Calculated properties

formula & space group & case & theory & result \\
\hline
tetragonal CrNi9Ga2 & P4/mmm & - & r2SCAN & log moment slope with log volume 2.50; hydrostatic bulk modulus 203 GPa \\
hexagonal Mo2Cu3Ni & P-6m2 & - & PBEsol & volume 12.8 Å³/atom \\
CaCu2O4 & I41/a & - & r2SCAN+U & density 5.02 g/cm³; energy above competing phases -44 meV/atom \\
hexagonal trilithium nitride & P6/mmm & -2% biaxial strain in the (0001) plane & GW (G0W0@PBE) & computed smallest direct gap 2.009 eV \\